La2Ir5P3 [Ibam] by DFT (r2SCAN) => cell volume per atom 17.4 Å3/atom
ordered Rb1.5K0.5Se [P-4m2] by hybrid DFT (HSE06) => cell volume per atom 42.4 Å3/atom
Mn2Nb5 [R-3m] by SevenNet-l3i5 (machine-learned potential) => cell volume per atom 16.1 Å3/atom
HfPtNiSi2 [I-4m2] by PET-OMat-S (machine-learned potential) => cell volume per atom 14.7 Å3/atom
Ga4NP3 [Pmm2] by hybrid DFT (HSE06) => cell volume per atom 17.8 Å3/atom
NaO2Cl [C2/c] by hybrid DFT (HSE06) => cell volume per atom 15.6 Å3/atom
NbW3S4Se4 [Imm2], +3% uniaxial strain along [001] by GFN1-xTB (tight binding) => cell volume per atom 17.9 Å3/atom
Ti53AgC27N27 [P1] by DFT (r2SCAN) => cell volume per atom 9.8 Å3/atom
TaNbCo2Ag4 [P-4m2] by AM05 => cell volume per atom 14.8 Å3/atom
LaYAl2O6 [Imm2], +1.6% uniaxial strain along [100] by DFT (PBEsol) => cell volume per atom 10.6 Å3/atom
HfFeCoSn [F-43m] by DFT (r2SCAN) => cell volume per atom 15.2 Å3/atom
TiMnAl2 [P4/mmm] by DFT (r2SCAN) => cell volume per atom 14.9 Å3/atom
Ag2NiGeS4 [P1] by DFT (r2SCAN) => cell volume per atom 20.8 Å3/atom
Li2BaAsP [I4mm] by DFT (PBEsol) => cell volume per atom 20.6 Å3/atom
YMg4Ag2 [P42/mnm] by DFT (r2SCAN) => cell volume per atom 21.9 Å3/atom
Zr18SnC17 [P-31m] by DFT (r2SCAN) => cell volume per atom 13.6 Å3/atom